Formula & Symmetry & System & experiment & Method & Result \\
\hline
Ga4Mg7Ba2Rb2F24 & Fd-3m & - & - & PBEsol, quasi-harmonic to first order, at constant pressure, with the electrons' part, if any & Cp at 300 K (PBEsol) 889 J/(mol K) \\
orthorhombic CrPrO3 & - & - & - & r2SCAN+U & CV at 50 K 13.0 J/(mol K); CV at 100 K 37.0 J/(mol K); CV at 200 K 76.0 J/(mol K); CV at 298 K 96.5 J/(mol K); CV at 600 K 116.0 J/(mol K); CV at 1000 K 121.5 J/(mol K) \\
Hf2CuAl3 & P63/mmc & - & - & r²SCAN & distance to the convex hull 5 meV/atom; atomization energy per atom 5.06 eV per atom; N(EF) 0.53 per eV per atom; band-structure Sommerfeld coefficient γ_band 7.50 mJ/(mol K²); density 8.46 g/cm3; ΔEf with SOC -0.497 eV per atom \\
Ir2Mg2Si3 & C2/m & - & - & r²SCAN & distance to the convex hull 66 meV/atom; atomization energy per atom 5.11 eV per atom; N(EF) 0.24 per eV per atom; band-structure Sommerfeld coefficient γ_band 3.92 mJ/(mol K²); density 7.89 g/cm3; ΔEf with SOC -0.570 eV per atom \\
ZrO2 & P42/nmc & at 5 GPa & ZrO2 (tetragonal, P42/nmc) at ambient pressure: linear thermal expansion coefficient = 10.5 10⁻⁶/K (273 to 1273 K), linear thermal expansion coefficient = 11.4 10⁻⁶/K (along c, yttria-stabilised), heat capacity = 51.6 J/(mol K) (ceramic, 298 K) & GGA-PBEsol & softest optical mode frequency at q = 0 (negative if unstable) 144.6 1/cm; mean linear expansion coefficient α at 300 K 8.599 10⁻⁶/K; α⊥c(300 K) 7.753 10⁻⁶/K; linear thermal expansion coefficient parallel to the c axis at 300 K 10.29 10⁻⁶/K; Grüneisen parameter at 300 K 1.919; heat capacity at constant pressure (300 K) 56.85 J/(mol K) \\
Zn5Cu3Y2 & P-4m2 & - & - & r²SCAN & distance to the convex hull 80 meV/atom; atomization energy per atom 3.00 eV per atom; N(EF) 0.52 per eV per atom; band-structure Sommerfeld coefficient γ_band 12.2 mJ/(mol K²); density 6.84 g/cm3 \\
PaIrAl5 & P4/mmm & - & - & r²SCAN & distance to the convex hull 0.0 meV/atom; atomization energy per atom 5.10 eV per atom; N(EF) 0.65 per eV per atom; band-structure Sommerfeld coefficient γ_band 10.71 mJ/(mol K²); density 7.25 g/cm3; ΔEf with SOC -0.616 eV per atom \\
double perovskite NbScSr2O6 & P21/c & - & - & r2SCAN, harmonic, at constant volume & harmonic vibrational heat capacity at 298 K calculated with r2SCAN 201 J/(mol K) \\
MgYAu2 & Fm-3m & - & - & PET-OMAD-S (machine-learned potential) & softest optical mode frequency at q = 0 (negative if unstable) 60.25 1/cm; mean linear expansion coefficient α at 300 K 15.36 10⁻⁶/K; Grüneisen parameter at 300 K 2.097; heat capacity at constant pressure (300 K) 99.16 J/(mol K); entropy (298.15 K) 177.92 J/(mol K) \\
Ga2CaP2 & P63/mmc & - & - & r²SCAN & CV at 50 K 25.0 J/(mol K); CV at 100 K 64.0 J/(mol K); CV at 200 K 101.5 J/(mol K); CV at 298 K 113.0 J/(mol K); CV at 600 K 121.5 J/(mol K); CV at 1000 K 123.5 J/(mol K) \\
ZrNiGeAs & P4/nmm & - & - & PBEsol+DMFT & Sommerfeld coefficient γ 7.640 mJ/(mol K²) \\
MnCuRbTe2 & I-4m2 & - & - & r2SCAN+rVV10 & S_vib at 50 K 45.5 J/(mol K); S_vib at 100 K 105.0 J/(mol K); S_vib at 200 K 181.5 J/(mol K); S_vib at 298 K 229.5 J/(mol K); S_vib at 600 K 315.5 J/(mol K); S_vib at 1000 K 379.0 J/(mol K) \\